{"compound": "CaMn2Bi2", "space_group": "P21/m", "method": "PBEsol", "remark": "not the ground state", "unit cell volume (Z = 2) [Å³]": 234.9}
{"compound": "Au4CoGa", "space_group": "Cmmm", "method": "MACE-MPA-0 (machine-learned potential)", "volume of the unit cell (12 atoms) [Å³]": 197.0}
{"compound": "InSnO3I", "space_group": "Pmmm, #47", "method": "PBEsol", "volume of the unit cell (Z = 1) [Å³]": 101.9}
{"compound": "C12H14ClNO2S", "space_group": "P-1, #2", "method": "r2SCAN+rVV10", "unit-cell volume (62 atoms) [Å³]": 617.5}
{"compound": "Ti2TaV3C4", "space_group": "P-3m1, #164", "method": "MACE-MPA-0 (machine-learned potential)", "volume of the unit cell (Z = 1) [Å³]": 117.6}
{"compound": "A15 Nb3Pt", "space_group": "Pm-3n, #223", "method": "r2SCAN-L", "volume of the conventional unit cell [Å³]": 139.4, "number of formula units Z": 2}
{"compound": "Zn3(AsO4)2", "space_group": "P21/c", "method": "r2SCAN", "unit cell volume [Å³]": 344.8, "number of formula units Z": 2}
{"compound": "C40 TaSi2", "space_group": "P6222", "method": "LDA", "unit cell volume [Å³]": 125.9, "number of formula units Z": 3}
{"compound": "Hf3Zr2C4N", "space_group": "Cm", "method": "PET-OMat-S (machine-learned potential)", "cell volume [Å³]": 251.6, "number of atoms in the cell": 20}
{"compound": "Ba2CoO3", "space_group": "Immm, #71", "method": "BEEF-vdW", "conventional cell volume (12 atoms) [Å³]": 209.1}
{"compound": "SrIrGa3", "space_group": "I4mm", "method": "SCAN", "cell volume (Z = 2) [Å³]": 202.1, "volume per atom [Å³]": 20.21}
{"compound": "CsCl-type NbRu", "method": "r2SCAN", "unit-cell volume [Å³]": 31.51, "number of atoms in the cell": 2}